| Crystal | Symmetry | Method | Remark | Result |
|---|---|---|---|---|
| Mg4Zn4S7Se | P3m1 | MACE-MPA-0 (machine-learned potential) | - | volume of the unit cell (16 atoms) 354.9 Å³ |
| V2Ni12P7 | P-6 | r²SCAN | - | volume of the unit cell 237.9 Å³; number of formula units Z 1; volume per atom 11.33 Å³ |
| Hf4Ag3PdCu4 | Amm2 | PBEsol | - | volume of the unit cell 387.5 Å³; number of formula units Z 2 |
| NaLi3 | Fm-3m | PBEsol | - | volume of the unit cell 389.5 Å³; number of formula units Z 4; volume per atom 24.34 Å³ |
| ScInGa2O6 | R3 | MACE-MPA-0 (machine-learned potential) | - | volume of the unit cell (hexagonal axes) 338.0 Å³; number of atoms in the cell 30 |
| Pb2BiVO6 | P4/mmm | PBEsol | not the ground state | volume of the unit cell 140.1 Å³; number of atoms in the cell 10 |
| TaO2(CNO) | C2 | r2SCAN+rVV10 | - | volume of the unit cell 349.7 Å³; number of atoms in the cell 24 |
| CsMgAgS2 | Cmme | PBEsol | - | volume of the unit cell (Z = 4) 529.3 Å³ |